Simulation summary

BaSr₂AgCl₈ (No. 2) | r²SCAN+rVV10 | electron effective mass 32.00 m_e
AlGaTeSSe (No. 9), (1,1) superlattice | PBEsol (remark: doubtful) | electron effective mass 0.54 m_e
C₂₃H₁₄O₃ (No. 2) | r²SCAN+rVV10 | electron effective mass 21.00 m_e
K₄In₃RuO₈ (No. 166) | r2SCAN | electron effective mass 8.90 m_e
CaCd₂ZnO₄ (No. 10) | r2SCAN | electron effective mass 0.25 m_e
Cs₂Au₂SeS₅ (No. 5) | r2SCAN | electron effective mass 0.62 m_e
Sc2S3 (P-1) | r2SCAN | electron effective mass 1.10 m_e
C₁₀H₆AgNO₂ (No. 2) | r²SCAN+rVV10 | electron effective mass 4.00 m_e
Rb₂GeSi₃O₉ (No. 176) | r2SCAN | electron effective mass 0.46 m_e
SrAl₂Te₄ (No. 66) | r²SCAN+rVV10 | electron effective mass 0.32 m_e
Ga₄SnSb₂Te (No. 121) | LMBJ | electron effective mass 0.04 m_e
Eu₂Li₂Te₂HF (No. 115), (1,1) superlattice | r2SCAN | electron effective mass 0.57 m_e
ScNbO₄ (No. 88) | r2SCAN | electron effective mass 2.50 m_e
Rb₃Nd₂DySe₆ (No. 12) | r²SCAN+rVV10 | electron effective mass 0.53 m_e
As2S2Se (R3m), -1% biaxial strain in the (0001) plane | PBEsol+D3 | electron effective mass 0.19 m_e
Li₂Mn₃SbO₈ (No. 12) | r²SCAN+U | electron effective mass 1.20 m_e
CrMoO₄ (No. 65) | r²SCAN+U | electron effective mass 0.61 m_e
Cs₂NaBrF₆ (No. 139) | r2SCAN | electron effective mass 3.60 m_e
HoMoB₄ (No. 55) | r2SCAN | electron effective mass 0.54 m_e
CaZrRhAl (No. 216) | TASK | electron effective mass 0.29 m_e
C₉H₆BrNO₂ (No. 14) | r²SCAN+rVV10 | electron effective mass 6.10 m_e
Sc2AlF9 (P-3m1) | r²SCAN+D3(BJ)-ATM (remark: doubtful) | electron effective mass 3.49 m_e
C₁₃H₁₀N₄O₅ (No. 5), ε_biax = +3% in the (010) plane, all other strains zero | r²SCAN+D3(BJ)-ATM | electron effective mass 4.00 m_e
Bi2MgSnO6 (P21/c) | r2SCAN | electron effective mass 0.76 m_e
K2NaCrCl6 (Fm-3m) | r²SCAN+U+rVV10 | electron effective mass 1.70 m_e
SrAl₂TiO₆ (No. 155) | optB88-vdW | electron effective mass 1.46 m_e
Ag₂CdSnS₂Se₂ (No. 42) | r2SCAN | electron effective mass 0.08 m_e
RbBiSnBr₆ (No. 149) | r²SCAN+rVV10 | electron effective mass 0.72 m_e
CdZn3O4 (P-4m2) | AK13 | electron effective mass 0.24 m_e
K₆BrCl₅ (No. 12) | r²SCAN+rVV10 | electron effective mass 0.44 m_e
Mg₃(TeO₃)₂Cl₂ (No. 12) | r²SCAN+rVV10 | electron effective mass 0.89 m_e
C₅H₈BF₃N₂ (No. 11) | r²SCAN+rVV10 | electron effective mass 3.00 m_e